HSE gives TiSn3S5Se3 (R3m, #160) a mean electron mass of 0.47 electron masses. GGA-PBEsol predicts that ordered CoNiSn0.5Si0.5 (Pmc21, #26) ((1+1) SL) has a largest spin moment on one atom of 0.092 μB. r2SCAN+rVV10 shifted to the HSE06 gap gives Tl3Sc3USe8 (R-3m, #166) a refractive index at long wavelengths of 2.75, an electronic permittivity of 7.56, a refractive index at 589 nm of 3.13, a birefringence at long wavelengths of 0.031, a birefringence at 589 nm of 0.187 and an onset of direct absorption at 1 per μm of 1.64 eV. r2SCAN+rVV10 predicts that Ta2N(11-2-1)/SrO2(001) (remark: this method failed a lab check: work of separation) has a work of separation of 6.33 J/m². OFR2 predicts that neutral interstitial oxygen in Ir7Pt (Fm-3m, #225) (Pt-rich limit, 32-atom supercell) (remark: doubtful: it includes the strain energy of another functional's geometry) has a defect formation energy of 2.46 eV. r2SCAN+rVV10 gives the (10-11) face of EuIn2P2 (P63/mmc, #194) (top layer half a plane of EuIn2, then In) a work function of 3.57 eV. r2SCAN+rVV10 gives Sc4C3(110)/SiC(110) (F-43m) a work of separation of 3.31 J/m², a shortest distance across of 1.78 Å and an interface dipole of -2.24 eV. r²SCAN gives Sc2CuAl (Amm2, #38) a magnetisation of 0.083 T and a spin polarisation at Fermi level of 26 %. HSE06 with spin–orbit coupling predicts that free carriers (electrons) in palmierite-type Sr3V2O8 has a Seebeck coefficient at 300 K (doping 1e+18 per cm³) of -678 μV/K, a Seebeck coefficient at 300 K (doping 1e+19 per cm³) of -480 μV/K, a Seebeck coefficient at 300 K (doping 1e+20 per cm³) of -285 μV/K and a Seebeck coefficient at 300 K (doping 1e+21 per cm³) of -110 μV/K. r²SCAN predicts that MgVN2 (P2/c, #13) has a gap slope with pressure of -29.6 meV/GPa, a theoretical gap slope with log volume of 5.70 eV, a theoretical least direct gap slope with log volume of 3.39 eV, a log moment slope with log volume of 1.15 and a hydrostatic bulk modulus of 192 GPa. r²SCAN gives NiPdCuAu (I-4m2, #119) a volume of 13.7 Å³ per atom. r²SCAN predicts that Zn2InRuO6 (C2/c, #15) has a Curie Weiss temperature of -277 K. r2SCAN+rVV10 gives Ba8AgO2 (C2/c, #15) (remark: metallic, and in good metals electrons carry most of the heat) a bulk over shear modulus of 2.26, a longitudinal sound speed of 2.08 km/s, a transverse sound speed of 1.10 km/s, a mean sound speed of 1.23 km/s, a Debye temperature of 99 K and a minimum lattice thermal conductivity of 0.17 W/(m K). r²SCAN gives Hf–Al–Si–O–N glass (23.6 at.% Hf, 8.5 at.% Al, 6.6 at.% Si, 38 at.% O and 23.3 at.% N) (remark: a learned potential made the glass) a static dielectric constant of 16.771. r²SCAN gives Ti2CoRhAs2 (Pm, #6) an electrons per atom (filled shells, As 4s) of 1.6, a band centre from the valence band top (filled shells, As 4s) of -11.77 eV, an electrons per atom (filled shells, As 4p) of 3.9 and a band centre from the valence band top (filled shells, As 4p) of -3.97 eV. r2SCAN+rVV10 with HSE06 band edges gives a selenium atom occupying a tellurium lattice site in beta-GaTe (at the allowed chemical potentials that minimize its formation energy) a formation energy with Fermi level at valence band top (charge 0) of 0.10 eV and a formation energy with Fermi level at valence band top (charge -1) of 1.58 eV.